Calculated properties

| Crystal | Space group | Functional | Result |
|---|---|---|---|
| NO3Cl | P21 | r2SCAN+rVV10 | volume of the conventional unit cell (10 atoms) 158.8 Å³ |
| In2S2Se | I41md, no. 109 | PET-OMat-S (machine-learned potential) | volume of the conventional unit cell (Z = 4) 649.4 Å³; volume per atom 32.47 Å³ |
| Fe2K3Cl9 | P-3m1, no. 164 | r2SCAN+U+rVV10 | volume of the conventional unit cell 342.2 Å³; number of formula units Z 1 |
| AuCoSr4 | P4/mmm, no. 123 | r²SCAN | volume of the conventional unit cell 226.3 Å³; number of formula units Z 1 |
| Ca4Sr2Sb3F2 | I4/mmm, no. 139 | r2SCAN+rVV10 | volume of the conventional unit cell (Z = 2) 588.5 Å³; volume per atom 26.75 Å³ |
| Al2RbCsF8 | P4/mmm, no. 123 | r²SCAN | volume of the conventional unit cell 352.1 Å³; number of formula units Z 2; volume per atom 14.67 Å³ |
| Ga2NiCo4Ir | R-3m, no. 166 | SevenNet-l3i5 (machine-learned potential) | volume of the conventional unit cell (hexagonal axes, 24 atoms) 288.3 Å³ |
| Ni2Pd2TiHf2As4 | Pm, no. 6 | r²SCAN | volume of the conventional unit cell 180.2 Å³; number of atoms in the cell 11; volume per atom 16.38 Å³ |